Calculated properties

When oxygen-site fluorine (FO) in Al$_2$BaO$_7$Sb$_2$ (space group R32, rhombohedral) (site 3b at 0 0 0.5, in the growth that favours it most) is calculated with r2SCAN with HSE06 band edges, the formation energy with Fermi level at valence band top (charge +1) is -1.11 eV and the formation energy with Fermi level at valence band top (charge -1) is 6.84 eV. When C$_4$H$_{12}$N$_6$O$_3$ (space group P$\bar{1}$, triclinic) is calculated with r2SCAN+rVV10, the electron density of states mass is 13 m_e, the effective density of conduction states at 300 K is 1.2e+21 per cm³, the distance to the next conduction band is 0.00 eV, the hole mass is 5.1 m_e, the hole density of states mass is 4.9 m_e and the effective density of valence states at 300 K is 2.7e+20 per cm³. We ran SevenNet-0 (machine-learned potential) on Au$_3$Mn$_2$ (space group I4/mmm, tetragonal) (remark: not the ground state) and found that its lowest optical phonon at the zone centre (negative if imaginary) is 49.86 cm⁻¹. We ran r²SCAN on BaZn2In2 (space group P4/nmm) and found that its reflectance (450 nm) is 57 %, its reflectance (550 nm) is 53 %, its reflectance (633 nm) is 56 % and its reflectance (650 nm) is 55 %.